{"compound": "cubic Si(SeO3)2", "space_group": "Pa-3", "system": "window: 120 400", "method": "r²SCAN+rVV10", "dominant Raman peak position (120–400 cm⁻¹ window) [cm^-1]": 272, "Raman scattering efficiency of the strongest peak in the 120–400 cm⁻¹ range [10⁻⁹ per cm and steradian]": 55.6, "total Raman scattering efficiency in the 120–400 cm⁻¹ range (excluding LO modes) [10⁻⁹ per cm and steradian]": 109.4, "peak area of the strongest Raman mode in the 120–400 cm⁻¹ region normalized to the area of the entire spectrum [%]": 6, "highest Γ-point phonon frequency without LO–TO splitting [cm^-1]": 900}